DFT results

Crystal & Space group & Method & Remark & Result \\
\hline
rhombohedral (CS$_{2}$)(S$_{12}$) & R$\bar{3}$m & r²SCAN+rVV10 & - & elastic shear modulus 5 GPa; elastic modulus 14 GPa \\
NaAgAl2Se4 & I-4 & r²SCAN+rVV10 & - & enthalpy of formation -0.95 eV per atom \\
orthorhombic Mn$_{3}$Fe$_{3}$PdNi & Cmcm & MS-PBEl & doubtful: it includes the strain energy of another functional's geometry & enthalpy of formation -0.01 eV per atom \\
monoclinic Ba$_{2}$ZnPN & P2$_{1}$/m & r²SCAN+rVV10 & - & elastic constant C$_{44}$ 31.3 GPa; elastic constant C$_{55}$ 24.9 GPa; elastic constant C$_{66}$ 19.3 GPa; elastic constant C$_{15}$ 0.1 GPa; elastic constant C$_{25}$ 0.7 GPa; elastic constant C$_{35}$ 10.9 GPa \\